DFT results

We ran r²SCAN on rhombohedral PdSnF<sub>6</sub> [R-3] (+0.75% equibiaxial strain in (0001)) and found that its minimum optical phonon frequency ω<sub>min</sub> at the Γ point (imaginary modes negative) is -45.15 cm-1. When orthorhombic NiTh<sub>3</sub>N<sub>2</sub> [Cmcm] is calculated with r²SCAN, the K<sub>0</sub> is 139 GPa. When CaPd5Si2 [Immm] is calculated with r²SCAN, the phonon energy at which the cumulative resistivity at 77 K reaches 50% of its total is 10 meV. We ran the study of adsorption in HSE06 (starting from r2SCAN's structures) on the (111) surface plane of beta-molybdenum monoboride [Cmcm] and found that its H adsorption energy (HSE06) is -0.35 eV. We ran HSE on Ca6SnGeO2 [Pmma] (2 + 2 superlattice) and found that its average bond length from Ge to its 12 closest atoms is 3.358 Å. When tetragonal Sc<sub>2</sub>PtZn [P4/mmm] is calculated with r²SCAN, the absorption cross section per particle volume (C<sub>abs</sub>/V) for a small sphere immersed in water, 400 to 700 nm is 24 μm²/μm³ and the absorption cross section per particle volume (C<sub>abs</sub>/V) for a small sphere immersed in water, 700 to 1350 nm is 7.2 μm²/μm³. When cubic Fe<sub>2</sub>CoGa [F-43m] is calculated with HSEsol, the spin magnetic moment of Fe is 3.02 Bohr magnetons and the spin magnetic moment of Co is 1.78 Bohr magnetons. We ran r2SCAN+rVV10 on anti-Ruddlesden-Popper Ba<sub>4</sub>Bi<sub>2</sub>O and found that its magnetic moment per atom is 0.00 μB per atom.